First-principles data

r2SCAN run on LaRhPdIn [P-3m1] finished: small-sphere absorption in water over the 400–700 nm range = 20 μm²/μm³, small-sphere absorption in water over the 700–1350 nm range = 6.0 μm²/μm³
r2SCAN+rVV10 run on AgBa₂Sb₃ [Fmmm, orthorhombic] finished: small-sphere absorption in water over the 400–700 nm range = 14 μm²/μm³, small-sphere absorption in water over the 700–1350 nm range = 5.1 μm²/μm³
r2SCAN run on In₂Ag₃Y₄ [C2/m, monoclinic] finished: small-sphere absorption in water over the 400–700 nm range = 19 μm²/μm³, small-sphere absorption in water over the 700–1350 nm range = 5.7 μm²/μm³
r2SCAN run on Ga₃Cu₂NiZrSc₂ [Amm2, orthorhombic] finished: small-sphere absorption in water over the 400–700 nm range = 14 μm²/μm³, small-sphere absorption in water over the 700–1350 nm range = 4.5 μm²/μm³
r2SCAN run on In₄PtRuSr₂ [Amm2, orthorhombic] finished: small-sphere absorption in water over the 400–700 nm range = 20 μm²/μm³, small-sphere absorption in water over the 700–1350 nm range = 6.4 μm²/μm³
r2SCAN run on AuIrNb₂ [P4/mmm, tetragonal] finished: small-sphere absorption in water over the 400–700 nm range = 12 μm²/μm³, small-sphere absorption in water over the 700–1350 nm range = 3.9 μm²/μm³
r2SCAN+rVV10 run on K8PaO6 [R-3] finished: small-sphere absorption in water over the 400–700 nm range = 6.6 μm²/μm³, small-sphere absorption in water over the 700–1350 nm range = 1.9 μm²/μm³
r2SCAN run on InHfRh₂ [I4/mmm, tetragonal] finished: small-sphere absorption in water over the 400–700 nm range = 14 μm²/μm³, small-sphere absorption in water over the 700–1350 nm range = 4.2 μm²/μm³
r2SCAN run on CoFe₃ [P4/nmm, tetragonal] finished: small-sphere absorption in water over the 400–700 nm range = 14 μm²/μm³, small-sphere absorption in water over the 700–1350 nm range = 5.8 μm²/μm³
r2SCAN run on Au₅As [P4/mmm, tetragonal] finished: small-sphere absorption in water over the 400–700 nm range = 21 μm²/μm³, small-sphere absorption in water over the 700–1350 nm range = 2.3 μm²/μm³
r2SCAN+rVV10 run on NdTe₂Se [Cmcm, orthorhombic] finished: small-sphere absorption in water over the 400–700 nm range = 29 μm²/μm³, small-sphere absorption in water over the 700–1350 nm range = 1.2 μm²/μm³
r2SCAN run on Al₄Y₃La [P4/mmm, tetragonal] finished: small-sphere absorption in water over the 400–700 nm range = 12 μm²/μm³, small-sphere absorption in water over the 700–1350 nm range = 2.9 μm²/μm³
r2SCAN run on Ba2Pt9Al16 [Immm] finished: small-sphere absorption in water over the 400–700 nm range = 22 μm²/μm³, small-sphere absorption in water over the 700–1350 nm range = 5.0 μm²/μm³
r2SCAN run on YZrCu2Ga2 [P-6m2] finished: small-sphere absorption in water over the 400–700 nm range = 17 μm²/μm³, small-sphere absorption in water over the 700–1350 nm range = 7.0 μm²/μm³
r2SCAN run on Ga₂Au₂Ca [I4/mmm, tetragonal] finished: small-sphere absorption in water over the 400–700 nm range = 27 μm²/μm³, small-sphere absorption in water over the 700–1350 nm range = 4.1 μm²/μm³
r2SCAN run on LaCoNiAs2 [P4/nmm] finished: small-sphere absorption in water over the 400–700 nm range = 15 μm²/μm³, small-sphere absorption in water over the 700–1350 nm range = 7.7 μm²/μm³
r2SCAN+rVV10 run on Y₅SrTe₆ [C2/m, monoclinic] finished: small-sphere absorption in water over the 400–700 nm range = 19 μm²/μm³, small-sphere absorption in water over the 700–1350 nm range = 24 μm²/μm³
r2SCAN run on Sr2AlSi2 [C2/m] finished: small-sphere absorption in water over the 400–700 nm range = 13 μm²/μm³, small-sphere absorption in water over the 700–1350 nm range = 9.6 μm²/μm³
r2SCAN+U run on CuPt2RhO6 [Cmmm] finished: small-sphere absorption in water over the 400–700 nm range = 9.7 μm²/μm³, small-sphere absorption in water over the 700–1350 nm range = 7.5 μm²/μm³
r2SCAN run on Mo₃Nb₄Ti₂ [P-3m1, trigonal] finished: small-sphere absorption in water over the 400–700 nm range = 12 μm²/μm³, small-sphere absorption in water over the 700–1350 nm range = 4.2 μm²/μm³
r2SCAN+rVV10 run on LuPo [Fm-3m, cubic] finished: small-sphere absorption in water over the 400–700 nm range = 28 μm²/μm³, small-sphere absorption in water over the 700–1350 nm range = 11 μm²/μm³
r2SCAN run on Ir₅Zr₄Mg [P4/mmm, tetragonal] finished: small-sphere absorption in water over the 400–700 nm range = 15 μm²/μm³, small-sphere absorption in water over the 700–1350 nm range = 5.2 μm²/μm³
r2SCAN run on Sc3Ni4Ge2Si2 [Immm] finished: small-sphere absorption in water over the 400–700 nm range = 13 μm²/μm³, small-sphere absorption in water over the 700–1350 nm range = 4.6 μm²/μm³
r2SCAN run on MgGa [I41/a] finished: small-sphere absorption in water over the 400–700 nm range = 6.6 μm²/μm³, small-sphere absorption in water over the 700–1350 nm range = 2.6 μm²/μm³